Simulation summary

| formula | symmetry | functional | result |
|---|---|---|---|
| Tl2O3 | R-3c | r2SCAN | elastic constant (C11) 220 GPa; elastic constant (C12) 141 GPa; elastic constant (C13) 92.0 GPa; elastic constant (C33) 143 GPa; elastic constant (C44) 31.0 GPa; elastic constant (C14) 6.0 GPa |
| Sc4FeBi | C2/c | r2SCAN | elastic constant (C11) 117 GPa; elastic constant (C12) 21.7 GPa; elastic constant (C13) 35.2 GPa; elastic constant (C22) 104 GPa; elastic constant (C23) 44.5 GPa; elastic constant (C33) 106 GPa |
| HfS3 | P21/m | r2SCAN+rVV10 | elastic constant (C44) 20.9 GPa; elastic constant (C55) 11.8 GPa; elastic constant (C66) 37.5 GPa; elastic constant (C15) -0.3 GPa; elastic constant (C25) 0.6 GPa; elastic constant (C35) 1.6 GPa |
| SrNiCo2F8 | P2/m | r2SCAN+U | elastic constant (C11) 67.9 GPa; elastic constant (C12) 52.6 GPa; elastic constant (C13) 50.7 GPa; elastic constant (C22) 158 GPa; elastic constant (C23) 50.4 GPa; elastic constant (C33) 86.0 GPa |
| CaVSi4O11 | Pna21 | r2SCAN+U | elastic constant (C44) 16.7 GPa; elastic constant (C55) 37.0 GPa; elastic constant (C66) 30.2 GPa |
| 1:2 ordered perovskite Ba3CaTa2O9 | - | r2SCAN | elastic constant (C11) 248 GPa; elastic constant (C12) 81.1 GPa; elastic constant (C13) 84.9 GPa; elastic constant (C33) 229 GPa; elastic constant (C44) 87.1 GPa; elastic constant (C14) -10.0 GPa |
| Fe6CoIr | P4/mmm | r2SCAN | elastic constant (C11) 361 GPa; elastic constant (C12) 106 GPa; elastic constant (C13) 163 GPa; elastic constant (C33) 309 GPa; elastic constant (C44) 124 GPa; elastic constant (C66) 69.1 GPa |
| CuIn5Se8 | C2 | r2SCAN+rVV10 | elastic constant (C11) 69.0 GPa; elastic constant (C12) 29.0 GPa; elastic constant (C13) 11.3 GPa; elastic constant (C22) 49.4 GPa; elastic constant (C23) 28.0 GPa; elastic constant (C33) 68.5 GPa |
| Zr6PtSn2 | P-62m | r2SCAN | elastic constant (C11) 196 GPa; elastic constant (C12) 76.5 GPa; elastic constant (C13) 97.7 GPa; elastic constant (C33) 147 GPa; elastic constant (C44) 74.5 GPa |
| TlCu3Se2 | C2/m | r2SCAN | elastic constant (C46) 4.7 GPa |
| Sr8RhAgAu2 | P2/m | r2SCAN | elastic constant (C44) 11.6 GPa; elastic constant (C55) 14.2 GPa; elastic constant (C66) 7.9 GPa; elastic constant (C15) 0.0 GPa; elastic constant (C25) 0.9 GPa; elastic constant (C35) -0.4 GPa |
| Sr2GaSnP | P21/m | r2SCAN+rVV10 | elastic constant (C11) 64.0 GPa; elastic constant (C12) 18.4 GPa; elastic constant (C13) 23.2 GPa; elastic constant (C22) 100 GPa; elastic constant (C23) 20.0 GPa; elastic constant (C33) 59.6 GPa |
| FeNi4 | I4/m | r2SCAN | elastic constant (C11) 319 GPa; elastic constant (C12) 142 GPa; elastic constant (C13) 173 GPa; elastic constant (C33) 280 GPa; elastic constant (C44) 138 GPa; elastic constant (C66) 95.1 GPa |
| AgInGeS4 | I-4 | r2SCAN | elastic constant (C11) 50.7 GPa; elastic constant (C12) 25.1 GPa; elastic constant (C13) 28.7 GPa; elastic constant (C33) 50.0 GPa; elastic constant (C44) 25.3 GPa; elastic constant (C66) 28.3 GPa |
| GaSn2Bi | I-42d | r2SCAN+rVV10 | elastic constant (C11) 63.8 GPa; elastic constant (C12) 34.6 GPa; elastic constant (C13) 33.6 GPa; elastic constant (C33) 65.3 GPa; elastic constant (C44) 27.9 GPa; elastic constant (C66) 28.4 GPa |
| PbZrO3 | Pnma | r2SCAN | elastic constant (C44) 75.6 GPa; elastic constant (C55) 77.4 GPa; elastic constant (C66) 78.6 GPa |
| CrTa2Se6 | C2/m | r2SCAN+rVV10 | elastic constant (C11) 42.3 GPa; elastic constant (C12) 17.4 GPa; elastic constant (C13) 36.0 GPa; elastic constant (C22) 129 GPa; elastic constant (C23) 18.5 GPa; elastic constant (C33) 61.8 GPa |
| SrVF5 | P21/c | r2SCAN+U | elastic constant (C11) 132 GPa; elastic constant (C12) 42.7 GPa; elastic constant (C13) 35.0 GPa; elastic constant (C22) 110 GPa; elastic constant (C23) 29.7 GPa; elastic constant (C33) 127 GPa |
| BaMgGa3 | I-4m2 | r2SCAN | elastic constant (C11) 81.7 GPa; elastic constant (C12) 31.9 GPa; elastic constant (C13) 29.8 GPa; elastic constant (C33) 79.0 GPa; elastic constant (C44) 46.0 GPa; elastic constant (C66) 37.2 GPa |
| CuBS2 | P21 | r2SCAN | elastic constant (C46) -7.0 GPa |
| Y2Pd4AlGe3 | P-4m2 | r2SCAN | elastic constant (C11) 177 GPa; elastic constant (C12) 79.7 GPa; elastic constant (C13) 116 GPa; elastic constant (C33) 170 GPa; elastic constant (C44) 47.1 GPa; elastic constant (C66) 33.8 GPa |
| BaBiRuO6 | P312 | r2SCAN | elastic constant (C11) 175 GPa; elastic constant (C12) 97.5 GPa; elastic constant (C13) 51.4 GPa; elastic constant (C33) 92.6 GPa; elastic constant (C44) 32.3 GPa; elastic constant (C15) -13.8 GPa |
| RbHgF5 | C2/m | r2SCAN | elastic constant (C44) 7.9 GPa; elastic constant (C55) 9.0 GPa; elastic constant (C66) 8.1 GPa; elastic constant (C15) -1.6 GPa; elastic constant (C25) 0.3 GPa; elastic constant (C35) -0.3 GPa |
| Co2SiO4 | Imma | r2SCAN+U | elastic constant (C11) 330 GPa; elastic constant (C12) 130 GPa; elastic constant (C13) 136 GPa; elastic constant (C22) 338 GPa; elastic constant (C23) 126 GPa; elastic constant (C33) 273 GPa |